Calculated properties

| crystal | symmetry | system | functional | remark | result |
|---|---|---|---|---|---|
| MgZn2S3 (magnesium zinc sulfide) | I-4m2, no. 119 | +0.75% shear strain between [001] and [110] | PBEsol on HSE06 bands+SOC | - | electron mobility at 300 K (mean over directions) 339.6 cm²/(V s); hole mobility at 300 K (mean over directions) 26.07 cm²/(V s) |
| ordered Ge0.5Si0.5C | R3m, no. 160 | at 20 GPa | PBEsol on HSE06 bands+SOC | doubtful | electron mobility at 300 K (mean over directions) 1079 cm²/(V s); electron mobility at 300 K (in the basal plane) 963.5 cm²/(V s); electron mobility at 300 K (along c) 1310 cm²/(V s); hole mobility at 300 K (mean over directions) 350.8 cm²/(V s); hole mobility at 300 K (in the basal plane) 499.2 cm²/(V s); hole mobility at 300 K (along c) 53.88 cm²/(V s) |
| GeSi7 | I-42m | - | PBEsol on HSE06 bands+SOC | - | electron mobility at 300 K (mean over directions) 846.6 cm²/(V s); electron mobility at 300 K (in the basal plane) 650.8 cm²/(V s); electron mobility at 300 K (along c) 1238 cm²/(V s); hole mobility at 300 K (mean over directions) 762.1 cm²/(V s); hole mobility at 300 K (in the basal plane) 761.9 cm²/(V s); hole mobility at 300 K (along c) 762.3 cm²/(V s) |
| MgZnS2 | R3m | -3% biaxial strain in the (0001) plane | PBEsol on HSE06 bands+SOC | - | electron mobility at 300 K (mean over directions) 335.7 cm²/(V s); electron mobility at 300 K (in the strained plane, on average) 325.6 cm²/(V s); electron mobility at 300 K (normal to the strained plane) 355.8 cm²/(V s); hole mobility at 300 K (mean over directions) 26.36 cm²/(V s); hole mobility at 300 K (in the strained plane, on average) 35.50 cm²/(V s); hole mobility at 300 K (normal to the strained plane) 8.081 cm²/(V s) |